Simulation summary

Compound & Symmetry & Method & Result \\
\hline
tetragonal La₄YSb₅ & I4/m, no. 87 & r2SCAN+rVV10 & worst-axis ρ0λ 167 ×10⁻¹⁶ Ω m² \\
hexagonal ordered Sc₁.₅Al₀.₅N & P6₃/mmc, no. 194 & DFT-r2SCAN & worst-axis ρ0λ 93.0 ×10⁻¹⁶ Ω m² \\
TiTa14W & Cmmm & DFT-r2SCAN & worst-axis ρ0λ 8.09 ×10⁻¹⁶ Ω m²; transport spin polarization 6 % \\
orthorhombic Ca₂LaRh & Cmcm, no. 63 & DFT-r2SCAN & worst-axis ρ0λ 54.6 ×10⁻¹⁶ Ω m² \\
monoclinic La₄Co₂Sn & Cc, no. 9 & DFT-r2SCAN & worst-axis ρ0λ 95.1 ×10⁻¹⁶ Ω m² \\
orthorhombic W₂Rh₃B₅ & Imm2, no. 44 & DFT-r2SCAN & worst-axis ρ0λ 17.5 ×10⁻¹⁶ Ω m² \\
tetragonal LaIrSiH & P4/nmm, no. 129 & DFT-r2SCAN & worst-axis ρ0λ 23.6 ×10⁻¹⁶ Ω m² \\
monoclinic La₃SbTe₂ & C2/c, no. 15 & r2SCAN+rVV10 & worst-axis ρ0λ 21.2 ×10⁻¹⁶ Ω m² \\